orthorhombic Ca2AuN [Cmcm] by DFT-r2SCAN → crystallographic density Dx 6.15 g/cm^3, formation energy ΔEcp relative to the most competing phases -38 meV/atom, cohesive energy 4.01 eV/atom, total density of states (TDOS) at EF 0.08 per eV per atom
rhombohedral K2Cu3Ni2F15 [R-3m] by r2SCAN+U → crystallographic density Dx 3.90 g/cm^3, formation energy ΔEcp relative to the most competing phases 26 meV/atom
a-Sn20Ga7.6In6.9Zn1.8O63.6 by r2SCAN+rVV10 (remark: a learned potential made the glass) → dens. 6.281 g/cm^3, elastic modulus (E) 116.254 GPa, average cation coordination number 5.419, mean bond length ⟨d⟩ 2.047 Å, ΔEf -1.784 eV/atom
amorphous tungsten-tantalum-boron-nitrogen (53 at.% W, 5 at.% Ta, 37 at.% B and 5 at.% N) by DFT-r2SCAN (remark: a learned potential made the glass) → mass density ρm 15.3 g/cm^3
amorphous germanium-antimony-tellurium-selenium (28 at.% Ge, 27 at.% Sb, 23 at.% Te and 22 at.% Se) by r2SCAN+rVV10 (remark: a learned potential made the glass) → dens. 5.471 g/cm^3, elastic modulus (E) 28.385 GPa, mean coordination 2.910, mean bond length ⟨d⟩ 2.678 Å, ΔEf -0.010 eV/atom
Er4Si3 [I-43d] by DFT-HSE06 → crystallographic density Dx 7.68 g/cm^3, formation energy ΔEcp relative to the most competing phases 26 meV/atom
cubic RhAu7 [Fm-3m] by r2SCAN+rVV10 → crystallographic density Dx 18.37 g/cm^3, formation energy ΔEcp relative to the most competing phases 70 meV/atom, cohesive energy 3.99 eV/atom, total density of states (TDOS) at EF 0.58 per eV per atom
cubic yttrium hexaboride (YB6) [Pm-3m] by DFT-r2SCAN → crystallographic density Dx 3.73 g/cm^3, formation energy ΔEcp relative to the most competing phases 15 meV/atom, cohesive energy 6.34 eV/atom, total density of states (TDOS) at EF 0.11 per eV per atom [experiment: density 3.72 g/cm³ (cubic)]
tetragonal NaCuZnSiS4 [I-4] by DFT-r2SCAN → crystallographic density Dx 3.19 g/cm^3, formation energy ΔEcp relative to the most competing phases 83 meV/atom, cohesive energy 3.69 eV/atom
Ru2Co3Ni5Ag6 [P1] by DFT-PBEsol → crystallographic density Dx 10.40 g/cm^3, mean distance to the closest neighbouring atom 2.483 Å, lattice parameter a 4.839 Å, unit-cell parameter b 5.244 Å, cell length c 8.933 Å, average distance from Co to its 12 nearest neighbors 2.550 Å
hexagonal YRh4Cd [P6_3mc] by DFT-r2SCAN → crystallographic density Dx 10.09 g/cm^3, cohesive energy 4.99 eV/atom, total density of states (TDOS) at EF 0.47 per eV per atom
monoclinic NaBaBO3 [C2/m] by DFT-r2SCAN → crystallographic density Dx 4.50 g/cm^3, formation energy ΔEcp relative to the most competing phases -36 meV/atom, cohesive energy 5.71 eV/atom
orthorhombic Pt3P2 [Cmcm], without spin polarization by DFT-r2SCAN → crystallographic density Dx 12.50 g/cm^3, cohesive energy 5.20 eV/atom, total density of states (TDOS) at EF 0.313 per eV per atom
RhAl7 [P4/mmm] by DFT-r2SCAN → crystallographic density Dx 4.010 g/cm^3, mean distance to the closest neighbouring atom 2.726 Å, lattice parameter a 3.919 Å, cell length c 7.867 Å, mean distance between the rhodium site and the 12 closest atoms 2.731 Å
cubic Si3As4 [P-43m] by DFT-r2SCAN → crystallographic density Dx 4.214 g/cm^3, mean distance to the closest neighbouring atom 2.398 Å, lattice parameter a 5.329 Å, mean distance between the silicon site and the 4 closest atoms 2.398 Å
orthorhombic HoVB4 [Pbam] by DFT-r2SCAN → crystallographic density Dx 7.26 g/cm^3, formation energy ΔEcp relative to the most competing phases -36 meV/atom, total density of states (TDOS) at EF 0.17 per eV per atom